DFT results

HSE06 predicts that Te-site F in BaYCuTe3 [Cmcm, No. 63] (Wyckoff position 8f (0, 0.36, 0.56)) has a (+1/0) CTL above the VBM of 1.13 eV and a (+1/0) CTL below the CBM of 0.03 eV.
r2SCAN+rVV10 with HSE06 band edges predicts that Cd-site Li in Cd2Sn2AsP3 [C2, No. 5] has a (0/−1) CTL above the VBM of 0.02 eV and a (0/−1) CTL below the CBM of 0.94 eV.
r2SCAN+rVV10 with HSE06 band edges predicts that a missing K atom in KF·2H2O [Pmc21, No. 26] (remark: further charges may be stable) has a (0/−1) CTL above the VBM of 2.88 eV and a (0/−1) CTL below the CBM of 4.39 eV.
HSE06 gives Hf on Si's site in HfSnSi2O7 [C2] a (0/−2) CTL above the VBM of 3.11 eV and a (0/−2) CTL below the CBM of 1.05 eV.
r2SCAN with HSE06 band edges predicts that antisite Te on the Ge sublattice in BaGeTeO6 [P312, No. 149] (remark: further charges may be stable) has a (+2/0) CTL above the VBM of 3.14 eV and a (+2/0) CTL below the CBM of 1.89 eV.
DD-RSH-CAM predicts that Cd-site Li in CdSnAsP [I212121, No. 24] has a (0/−1) CTL above the VBM of 0.03 eV and a (0/−1) CTL below the CBM of 0.75 eV.
HSE06 predicts that vanadium-site Si in RbCu2VS4 [Ama2, No. 40] has a (0/−1) CTL above the VBM of 0.52 eV and a (0/−1) CTL below the CBM of 1.63 eV.
r2SCAN with HSE06 band edges gives O on F's site in K5Y2Si4O13F [P21/m] (remark: further charges may be stable) a (0/−1) CTL above the VBM of 1.65 eV and a (0/−1) CTL below the CBM of 4.52 eV.
r2SCAN+rVV10 with HSE06 band edges predicts that a missing S atom in SrLaAuSe2S [Cmcm, No. 63] (remark: further charges may be stable) has a (+2/0) CTL above the VBM of 0.40 eV, a (+2/0) CTL below the CBM of 1.69 eV, a (0/−2) CTL above the VBM of 1.81 eV and a (0/−2) CTL below the CBM of 0.28 eV.
HSE06 predicts that C on P's site in MgSnP2 [I-42d] (remark: further charges may be stable) has a (0/−1) CTL above the VBM of 0.35 eV and a (0/−1) CTL below the CBM of 1.75 eV.
r2SCAN+rVV10 with HSE06 band edges predicts that an interstitial H atom in Mg2TeSe [Cm, No. 8] has a (+1/−1) CTL above the VBM of 1.27 eV and a (+1/−1) CTL below the CBM of 1.74 eV.
r2SCAN with HSE06 band edges predicts that an interstitial H atom in SrCa3O4 [Pm-3m, No. 221] has a (+1/−1) CTL above the VBM of 3.34 eV and a (+1/−1) CTL below the CBM of 1.68 eV.
HSE06 gives Se-site F in CsCdAsSe3 [P21/c, No. 14] (atomic position 4e: 0.21, 0.11, 0.47) (remark: further charges may be stable) a (+1/−1) CTL above the VBM of 1.67 eV and a (+1/−1) CTL below the CBM of 1.16 eV.
DD-RSH-CAM predicts that a missing Zn atom in ZnAlPSe [R3m, No. 160] (remark: further charges may be stable) has a (−1/−2) CTL above the VBM of 1.58 eV and a (−1/−2) CTL below the CBM of 1.64 eV.
r2SCAN with HSE06 band edges predicts that antisite N on the Zn sublattice in Ba2ZnN2 [I4/mmm, No. 139] (remark: further charges may be stable) has a (+3/+1) CTL above the VBM of 0.72 eV and a (+3/+1) CTL below the CBM of 0.56 eV.
HSE06 gives Ge-site Sb in melilite-type Ba2ZnGe2O7 a (+1/0) CTL above the VBM of 3.23 eV, a (+1/0) CTL below the CBM of 1.81 eV, a (0/−1) CTL above the VBM of 3.62 eV and a (0/−1) CTL below the CBM of 1.41 eV.
HSE06 gives a missing Bi atom in BiSnBS4 [P21, No. 4] a (−1/−3) CTL above the VBM of 1.07 eV and a (−1/−3) CTL below the CBM of 0.98 eV.
r2SCAN+rVV10 with HSE06 band edges predicts that a missing Si atom in AgAlSiSe4 [I-4, No. 82] (remark: further charges may be stable) has a (−1/−2) CTL above the VBM of 1.74 eV, a (−1/−2) CTL below the CBM of 1.20 eV, a (−3/−4) CTL above the VBM of 2.69 eV and a (−3/−4) CTL below the CBM of 0.25 eV.
r2SCAN with HSE06 band edges predicts that an interstitial H atom in calcite-type scandium borate has a (+1/−1) CTL above the VBM of 4.25 eV and a (+1/−1) CTL below the CBM of 2.04 eV.
HSE06 gives a missing Ga atom in Ga3AlP4 [P-43m, No. 215] (remark: further charges may be stable) a (+3/+1) CTL above the VBM of 0.59 eV, a (+3/+1) CTL below the CBM of 1.71 eV, a (+1/−2) CTL above the VBM of 1.04 eV, a (+1/−2) CTL below the CBM of 1.26 eV, a (−2/−3) CTL above the VBM of 1.41 eV and a (−2/−3) CTL below the CBM of 0.89 eV.
DD-RSH-CAM gives O vacancy in CaGeO3 [I41/a] (site 16f at 0.07 0.33 0.03) (remark: further charges may be stable) a (+2/0) CTL above the VBM of 4.27 eV and a (+2/0) CTL below the CBM of 2.13 eV.
HSE06 gives antisite Y on the Hf sublattice in Y4Hf3O12 [P-1, No. 2] (site multiplicity 2, Wyckoff letter i, coordinates 0.11, 0.14, 0.91) a (+1/−1) CTL above the VBM of 0.93 eV and a (+1/−1) CTL below the CBM of 5.19 eV.
DD-RSH-CAM predicts that Sn-site Co in La3CuSnSe7 [P63, No. 173] has a (0/−1) CTL above the VBM of 0.12 eV, a (0/−1) CTL below the CBM of 2.31 eV, a (−1/−2) CTL above the VBM of 0.39 eV and a (−1/−2) CTL below the CBM of 2.05 eV.
HSE06 gives the As self-interstitial in BiAsO4 (bismuth arsenate) [P21/c, No. 14] a (+5/+3) CTL above the VBM of 1.68 eV, a (+5/+3) CTL below the CBM of 3.14 eV, a (+3/+1) CTL above the VBM of 3.04 eV, a (+3/+1) CTL below the CBM of 1.78 eV, a (+1/0) CTL above the VBM of 3.12 eV and a (+1/0) CTL below the CBM of 1.70 eV.